With r²SCAN+rVV10, we obtain for MgPd5P4 (P2/m) a magnetic moment of 0.00 μB/formula unit.
With r²SCAN+rVV10, we obtain for C$_4$N$_5$S$_3$ (P2$_1$/c, no. 14) a total spin moment of 0.00 μB per formula unit.
With WC, we obtain for Co4N (Pm-3m) a total magnetic moment of 6.27 μB/formula unit.
With r²SCAN, we obtain for Hf$_3$CBi (Cmcm, no. 63) a magnetic moment of 0.00 μB/formula unit.
With r²SCAN, we obtain for BaTiO$_3$ (I$\bar{4}$3m, no. 217) a net moment of 0.00 μB/formula unit.
Calculations on ZrNbFe$_3$Co (R3m, no. 160) with GGA-PBEsol yield a magnetic moment of 0.00 μB per formula unit.
With GGA-PBE, we obtain for Th2Ru2In (P4/mbm) a net magnetic moment per formula unit of 0.00 μB.
With GGA-PBE, we obtain for Ba$_3$TaRu$_2$O$_9$ (P4/mmm, no. 123) (remark: not the ground state; doubtful) a total magnetic moment of 3.28 μB/formula unit.
With r²SCAN+U+rVV10, we obtain for RbCuFe$_2$Cl$_8$ (C2/m, no. 12) a total magnetic moment per formula unit of 0.00 μB.
With r²SCAN, we obtain for BOF (Pmn2$_1$, no. 31) a total spin moment per formula unit of 0.00 μB.
With r²SCAN+rVV10, we obtain for AlAsO$_3$ (R$\bar{3}$, no. 148) a net magnetic moment per formula unit of 0.00 μB.
Calculations on Ti$_2$NiPt$_2$CuAl$_2$ (P$\bar{4}$m2, no. 115) with r²SCAN yield a net moment per formula unit of 0.00 μB.
Calculations on ScIr$_2$Ga$_7$ (I4/mmm, no. 139) with r²SCAN+rVV10 yield a net moment per formula unit of 0.00 μB.
With OFR2, we obtain for MnOF (P41212) (remark: not the ground state) a total spin moment of 4.00 μB per formula unit.
With r²SCANh, we obtain for anti-bixbyite Zn$_3$N$_2$ a magnetic moment per formula unit of 0.00 μB.
Calculations on SrCaAlTaO$_6$ (I$\bar{4}$, no. 82) with r²SCAN yield a total spin moment per formula unit of 0.00 μB.